Computed values

[WC] InCa2 (space group P-62m): unit cell volume (9 atoms) = 285.5 Å³, volume per atom = 31.73 Å³
[r²SCAN+rVV10] Ge3SiTe5 (space group R-3m): unit cell volume (hexagonal axes) = 3126 Å³, number of formula units Z = 12, volume per atom = 28.94 Å³
[GGA-PBE] NbVN2 (space group Pmmn): unit cell volume (Z = 2) = 78.11 Å³
[LDA] CrWSi4 (space group Cmmm): volume of the unit cell (12 atoms) = 149.5 Å³
[HSE03+SOC] LaPt2Ag3 (space group P6/mmm): volume of the conventional unit cell = 120.3 Å³, number of formula units Z = 1, volume per atom = 20.05 Å³
[GGA-PBEsol] PbBaF6 (space group R-3m): volume of the unit cell (hexagonal axes, 24 atoms) = 377.6 Å³, volume per atom = 15.73 Å³
[HSE] SnFr2I4 (space group I4/mmm): cell volume = 767.2 Å³, number of formula units Z = 2
[r²SCAN] ZrMn2Pt3Sb3 (space group Imm2): cell volume (Z = 2) = 375.1 Å³
[GGA-PBE] AgCuAl (space group P3m1): unit cell volume (Z = 1) = 45.71 Å³, volume per atom = 15.24 Å³
[r²SCAN+rVV10] ordered LaSe0.25S0.75 (space group Cmmm): unit cell volume (16 atoms) = 415.4 Å³, volume per atom = 25.96 Å³
[PET-MAD-S 1.6+D3(BJ) (machine-learned potential)] PtHfSe4 (space group P2/m): volume of the unit cell (6 atoms) = 138.8 Å³, volume per atom = 23.13 Å³
[r²SCAN] Rh6FeMg5 (space group P4/mmm): unit cell volume = 174.0 Å³, number of atoms in the cell = 12, volume per atom = 14.50 Å³
[B3LYP] NiAs-type BaO (space group P63/mmc): unit cell volume (Z = 2) = 85.20 Å³, volume per atom = 21.30 Å³
[PBE+D3(BJ)] VSnS4 (space group P2/m): unit cell volume = 116.9 Å³, number of formula units Z = 1, volume per atom = 19.48 Å³
[GGA-PBEsol] rock-salt YO: conventional cell volume = 107.5 Å³, number of atoms in the cell = 8
[PET-MAD-S 1.6 (machine-learned potential)] AlGa2In3AsN5 (space group P3m1): unit cell volume (24 atoms) = 359.3 Å³
[GGA-PBEsol] CoAuO2 (space group P63/mmc): cell volume (8 atoms) = 86.21 Å³
[r²SCAN+D3(BJ)] SiC (space group Imm2): cell volume V = 209.4 Å³, number of formula units Z = 10
[OFR2] Pt8IrCo (space group P4/m): unit cell volume (Z = 1) = 146.5 Å³
[GGA-PBEsol] MnScGe (space group Pnma): unit cell volume = 190.6 Å³, number of formula units Z = 4, volume per atom = 15.88 Å³
[rVV10] zinc-blende CdTe (space group F-43m): unit cell volume (Z = 4) = 291.4 Å³, volume per atom = 36.43 Å³
[HSE] ordered In0.25Al0.5Ga0.25As0.5P0.5 (space group Pmm2): cell volume (8 atoms) = 182.4 Å³
[r²SCAN+rVV10] La2Pb5S8 (space group C2/m): cell volume V = 826.5 Å³, number of atoms in the cell = 30
[r²SCAN] FeAsSe (space group P21/c): conventional cell volume (12 atoms) = 189.6 Å³